Computed values

Compound, Symmetry, Case, Theory, Remark, Result
BaMg2Bi2, P-3m1, valence-band holes, r²SCAN + SOC, "The undoped crystal's own electrons and holes change the coefficient by 10 μV/K or more up to 10¹⁸ per cm³ at 600 K and up to 10¹⁹ at 900 K, and the second set's often at heavier doping and lower temperature too. Those values hang on the gap, and on giving electrons and holes the same relaxation time. r2SCAN usually makes a gap too narrow. HSE06 gives these bands a gap of 0.50 eV", thermoelectric power (TEP) at 900 K with doping of 1e+18 per cubic centimetre 32 μV/K; thermoelectric power (TEP) at 900 K with doping of 1e+19 per cubic centimetre 266 μV/K; thermoelectric power (TEP) at 900 K with doping of 1e+20 per cubic centimetre 170 μV/K
Zn2In2Ga, P4/mbm, -, r²SCAN, -, Zn-3d N(E_F) per eV per Zn atom 0.011; In-5s N(E_F) per eV per In atom 0.15; In-5p N(E_F) per eV per In atom 0.35; Ga-4s N(E_F) per eV per Ga atom 0.13; Ga-4p N(E_F) per eV per Ga atom 0.37
Ti2Se5, P-1, -, r²SCAN+rVV10, -, theoretical min. direct gap 0.31 eV
Cu2CdSnTe2S2, Fmm2, valence-band holes, r²SCAN + SOC, "The undoped crystal's own electrons and holes change the coefficient by 10 μV/K or more up to 10¹⁹ per cm³ at 300 K, up to 10²⁰ at 600 K and up to 10²⁰ at 900 K, and the second set's often at heavier doping and lower temperature too. Those values, of which some even have their sign reversed, hang on the gap, and on giving electrons and holes the same relaxation time. r2SCAN usually makes a gap too narrow. HSE06 gives these bands a gap of 0.53 eV", maximum power factor divided by relaxation time at 300 K 13 ×10¹⁰ W/(m K² s); maximum power factor divided by relaxation time at 600 K 35 ×10¹⁰ W/(m K² s); maximum power factor divided by relaxation time at 900 K 54 ×10¹⁰ W/(m K² s)
Ca2MnGaS5, Cmc21, at 600 K, r²SCAN, -, phonon frequency below which 50% of the heat is carried 65 cm-1; phonon frequency below which 90% of the heat is carried 171 cm-1
C15 RbBi2, -, -, r²SCAN+rVV10, -, shear modulus 10.8 GPa; Young's modulus 29.4 GPa; ν 0.35; ρ_calc 7.67 g/cm^3; bulk modulus of elasticity 33.7 GPa; A^U 0.00
Mg6In2Ga, P-62m, -, r²SCAN, -, elastic modulus c11 87.1 GPa; elastic modulus c12 31.9 GPa; elastic modulus c13 35.5 GPa; elastic modulus c33 55.8 GPa; elastic modulus c44 20.0 GPa
Mg2Be3S2Se3, R3m, -, r²SCAN, -, conduction-band effective mass 0.39 m_0
Y6SnP2Se3, C2/m, -, r²SCAN, -, shear modulus 48.5 GPa; Young's modulus 120 GPa; ν 0.24; ρ_calc 5.31 g/cm^3; bulk modulus of elasticity 76.1 GPa; A^U 0.71
MgNi2In, P63/mmc, -, r²SCAN, -, theoretical band gap 0.00 eV
YPtIn, P-62m, -, r²SCAN, -, phonon free energy at 50 K 20 meV/atom; phonon free energy at 100 K 14 meV/atom; phonon free energy at 200 K -13 meV/atom; phonon free energy at 298 K -51 meV/atom; phonon free energy at 600 K -213 meV/atom; phonon free energy at 1000 K -488 meV/atom
Ca2PdAlO6, P21/c, -, r²SCAN, -, average QTAIM charge of Ca 1.60 e; average QTAIM charge of Pd 1.60 e; average QTAIM charge of Al 2.59 e; average QTAIM charge of O -1.23 e